Calculated properties

DFT-PBE gives ordered Hf₀.₅Ti₀.₅N [P3̄m1, #164] a volume of the conventional unit cell (4 atoms) of 44.58 Å³.
SevenNet-0+D3(BJ) (machine-learned potential) predicts that SnSiO₄ [Pnc2, #30] (remark: doubtful: it relaxed to a cell whose proportions differ from the given one's by over 8%) has a volume of the unit cell of 123.5 Å³ and a number of formula units Z of 2.
DFT-r2SCAN predicts that TiBeP [P4/nmm, #129] has a unit cell volume of 72.54 Å³ and a number of formula units Z of 2.
r2SCAN+rVV10 gives C14H16CuN2O6 [P-1] a volume of the conventional unit cell (Z = 2) of 737.1 Å³.
DFT-PBEsol predicts that LaSc₂AlN₄ [R3m, #160] has a unit cell volume (hexagonal axes, Z = 3) of 285.6 Å³ and a volume per atom of 11.90 Å³.
r2SCAN+U gives Ba2BiNiO6 [Fm-3m] a volume of the unit cell (40 atoms) of 554.4 Å³ and a volume per atom of 13.86 Å³.
DFT-r2SCAN gives Sr₂Mg₁₀Hg₂Pb₇ [I4mm, #107] a volume of the unit cell of 1183 Å³ and a number of formula units Z of 2.
DFT-PBE gives Pb₅Zn₃S₇Se [P3m1, #156] a unit cell volume of 467.3 Å³, a number of atoms in the cell of 16 and a volume per atom of 29.21 Å³.
DFT-r2SCAN predicts that BaSi2 [P6/mmm] has a unit cell volume (3 atoms) of 75.54 Å³.
DFT-r2SCAN predicts that Li₂InCl₃ [Immm, #71] has a unit cell volume (12 atoms) of 268.2 Å³.
r2SCAN+rVV10 predicts that RbNaCd₂Sb₂ [P3̄m1, #164] has a unit-cell volume of 182.7 Å³ and a number of formula units Z of 1.
r2SCAN+D3(BJ) gives ruthenium(VIII) oxide [C2/c, #15] a unit-cell volume (20 atoms) of 291.0 Å³ and a volume per atom of 14.55 Å³.
OFR2 gives BaCdCuAs2 [I-4m2] a volume of the conventional unit cell of 227.9 Å³, a number of atoms in the cell of 10 and a volume per atom of 22.79 Å³.
PET-OMat-S (machine-learned potential) gives ilmenite-type sodium niobium oxide a conventional cell volume (hexagonal axes, 30 atoms) of 405.8 Å³ and a volume per atom of 13.53 Å³.
DFT-HSE06 predicts that ZrZnSi [P6̄m2, #187] has a unit cell volume of 49.86 Å³ and a number of atoms in the cell of 3.
DFT-r2SCAN predicts that ordered ZnTe₀.₅S₀.₅ [Cm, #8] has a cell volume of 380.0 Å³ and a number of atoms in the cell of 16.
revPBE+D3 predicts that cobalt gallate [Imma, #74] (remark: D3 may have made this false) has a cell volume (28 atoms) of 291.8 Å³.
r2SCAN+SOC gives TaZn₃ [P6₃/mmc, #194] a unit cell volume (16 atoms) of 234.7 Å³.
MACE-MPA-0+D3(BJ) (machine-learned potential) predicts that AgP2SbSe6 [C2] has a conventional cell volume (Z = 2) of 503.7 Å³.
DFT-r2SCAN gives Li2CuGa2 [R-3m] a cell volume V (hexagonal axes, Z = 3) of 203.4 Å³.
r2SCAN+rVV10 predicts that Zr3Ag4Zn2 [Cccm] has a unit-cell volume (36 atoms) of 635.4 Å³.
LAK gives MgNi₂Ga [Fm3̄m, #225] a unit-cell volume (16 atoms) of 208.0 Å³.
r2SCAN+D3(BJ)-ATM predicts that Sc₂TaB₂ [C2/c, #15] has a volume of the conventional unit cell of 322.5 Å³ and a number of formula units Z of 4.
SCAN predicts that K2CuNbS4 [Fddd] has a unit cell volume of 1673 Å³, a number of formula units Z of 8 and a volume per atom of 26.14 Å³.